According to DFT-r2SCAN, monoclinic Tl2PbPu3O12 [C2, #5] has an energy of formation of -2.06 eV/atom.
At the WC level, rhombohedral Lu2RuNi3 [R-3m, #166] (-1.2% biaxial strain parallel to (10-10)) shows a density of states within about 0.2 eV of the Fermi level of 0.913 states/eV per atom, an energy relative to the unstrained cell of 2.976 meV/atom and a mean in-plane stress, positive in tension of -3.054 GPa.
According to DFT-r2SCAN, the tetragonal Ti4NiIr3(101) surface [I4/mmm, #139] (terminated by half a plane of Ni, with Ti beneath) has a moment within spheres of topmost atoms (Ni) of 0.02 μB.
At the DFT-HSE06 level, tetragonal MoCoAl2 [P4/mmm, #123] (remark: not the ground state; doubtful) shows an energy of formation of -0.04 eV/atom.
According to r2SCAN with HSE06 band edges, a vacant zirconium site in monoclinic Sr2Zr3O8 [C2/m, #12] (Wyckoff position 4h (0, 0.26, 0.5)) (remark: further charges may be stable) has a zero phonon line (electron capture at charge -2) of 2.94 eV.
At the DFT-r2SCAN level, hexagonal Ba3ZnIr2O9 [P63/mmc, #194] shows a nearest neighbours (Ir–O) of 1.94 Å, a nearest neighbours (Zn–O) of 2.10 Å and a nearest neighbours (Ba–O) of 2.87 Å.
At the DFT-r2SCAN level, orthorhombic NiAgCu3 [Imm2, #44] (+3% biaxial strain parallel to (001)) shows a lowest optical phonon at the zone centre (negative if imaginary) of 99.69 cm⁻¹.
At the DFT-r2SCAN level, trigonal ordered Ta0.5Nb1.5GaC [P3m1, #156] shows an absorption of a small sphere in water (400 to 700 nm) of 11 μm²/μm³ and an absorption of a small sphere in water (700 to 1350 nm) of 5.9 μm²/μm³.
At the r2SCAN with HSE06 band edges level, a germanium substitutional on boron in c-BP (in the growth limit that most favours this defect) (remark: further charges may be stable) shows a formation energy with Fermi level at valence band top (charge +1) of 0.86 eV and a formation energy with Fermi level at valence band top (charge 0) of 2.77 eV.
At the DFT-HSE06 level, LiS [P63/mmc] (+1.5% biaxial strain in the (0001) plane) shows a mean electron mass of 0.59 m_e.
At the r2SCAN+rVV10 level, tetragonal YSnTe [P4/nmm, #129] shows an electrons per atom (filled shells, Y 4d) of 2.0, an electrons per atom (filled shells, Sn 5s) of 1.4, a band centre from the Fermi level (filled shells, Sn 5s) of -7.08 eV, an electrons per atom (filled shells, Sn 5p) of 2.7, an electrons per atom (filled shells, Te 5s) of 1.7 and a band centre from the Fermi level (filled shells, Te 5s) of -11.03 eV.
At the r2SCAN+rVV10 level, NaCl-type NdTe shows a rms displacement along one axis at 0 K (Nd) of 0.042 Å and a rms displacement along one axis at 0 K (Te) of 0.039 Å.
According to r2SCAN+rVV10, a SrSn(111)/SrTiO3(110) junction has a shortest distance across of 2.48 Å and an interface dipole of -0.46 eV.
At the HISS level, tetragonal Fe3Ru4Si [I4/mmm, #139] shows a volume of 12.8 Å³/atom.
According to DFT-r2SCAN, hexagonal Sc6RhTe2 [P-62m, #189] has a resistivity times mean free path along worst axis of 45.9 ×10⁻¹⁶ Ω m² and a spin polarisation of current of 17 %.
At the DFT-HSE06 level, AuInSn [Ima2] shows an energy of formation of -0.10 eV/atom.
According to r2SCAN with HSE06 band edges, a carbon substitutional on nitrogen in monoclinic ordered Ga0.75Al0.25N [Pm, #6] (site at 0.88 0 0.67, multiplicity 1, Wyckoff letter a) has a unpaired electrons (charge +1) of 2, a unpaired electrons (charge 0) of 1 and a unpaired electrons (charge -1) of 0.00.
According to DFT-r2SCAN, monoclinic Cu2RhSe2S [C2/m, #12] has an electrons per atom (filled shells, Cu 3d) of 9.7, a band centre from the Fermi level (filled shells, Cu 3d) of -2.79 eV, an electrons per atom (filled shells, Rh 4d) of 8.0, a band centre from the Fermi level (filled shells, Rh 4d) of -2.91 eV, an electrons per atom (filled shells, Se 4p) of 4.5 and a band centre from the Fermi level (filled shells, Se 4p) of -3.86 eV.
At the r2SCAN with hybrid band edges level, a-Al0.9Sc0.1O1.5 on a GaN substrate (remark: a learned potential made the glass; this method failed a lab check: barrier for electrons) shows an electron barrier of 2.42 eV.
At the r2SCAN+rVV10 level, monoclinic PtAlSe4 [P2/m, #10] shows a calculated band gap of 0.00 eV.
At the DFT-HSE06 level, monoclinic Y2UC3 [C2/m, #12] shows an energy of formation of -0.47 eV/atom.
According to r2SCAN+rVV10, monoclinic Rb3PaGe2Se6 [C2/m, #12] has a field gradient Vzz (Pa) of 19.1 ×10²¹ V/m², a field gradient's asymmetry (Pa) of 0.05, a field gradient Vzz (Ge) of -1.31 ×10²¹ V/m², a field gradient's asymmetry (Ge) of 0.11, a quadrupole coupling size (Ge) of 6.21 MHz and a highest NQR line (Ge) of 1.03 MHz.
At the DFT-r2SCAN level, orthorhombic Sr2ZnIn2 [Amm2, #38] shows a colour CIELAB (L*) of 76, a colour CIELAB (a*) of 5, a colour CIELAB (b*) of 3 and a colour CIELAB (C*) of 6.
According to r2SCAN+U, the orthorhombic SrV2O(PO4)2(100) surface [Pnma, #62] (Sr-terminated, with O, half a plane of O and P beneath) has a surface energy of 1.43 J/m2.
At the r2SCAN+rVV10 level, Ba3Zn2As4 [C2/m] shows a mean Bader charge (Ba) of 1.31 e, a mean Bader charge (Zn) of 0.41 e and a mean Bader charge (As) of -1.19 e.
According to r2SCAN shifted to the HSE06 gap, monoclinic Ca3Ge2P4 [P21/c, #14] has a calculated onset above band gap of 0.64 eV, an onset of direct absorption at 10 per μm of 2.34 eV, a direct absorption at 589 nm of 2.4 per μm and an efficiency of an ideal solar cell 0.5 μm thick by direct absorption of 15.3 %.
At the MGGAC level, Ba2AlNbO6 [Fm-3m] shows a calculated smallest direct gap of 3.647 eV.
At the WC level, monoclinic CaZn2S3 [C2/m, #12] shows a volume of 18.0 Å³/atom.
At the r2SCAN+rVV10 level, triclinic TeSe [P1, #1] shows a density of 5.69 g/cm³, an energy above competing phases of 2 meV/atom and a cohesive energy of 2.62 eV/atom.
According to DFT-r2SCAN, Ti3Zn2Sn [Cmmm] has a states at the Fermi level per eV per atom of its element (Ti 3d) of 0.40, a states at the Fermi level per eV per atom of its element (Zn 3d) of 0.008, a states at the Fermi level per eV per atom of its element (Sn 5s) of 0.005 and a states at the Fermi level per eV per atom of its element (Sn 5p) of 0.068.
According to r2SCAN+D3(BJ), rhombohedral In3Te4 [R-3m, #166] (uniaxially strained by -1.5% along [0001]) has a lattice constant a of 4.282 Å, a lattice constant c of 40.63 Å, a density of 6.601 g/cm³, a mean distance to the nearest neighbour of 2.933 Å, a shortest distance from In to its first shell of neighbours of 2.865 Å and a longest distance from In to its first shell of neighbours of 3.204 Å. Experimentally, unstrained In3Te4 (hR7, R-3m) has a = 4.27, c = 40.9 Å.
According to r2SCAN with HSE06 band edges, O vacancy in CaAl2O4 [P21/c] (site 4e at 0.49 0.66 0.56) (remark: further charges may be stable) has a transition level above valence band (+2/0) of 3.82 eV and a transition level below conduction band (+2/0) of 2.44 eV.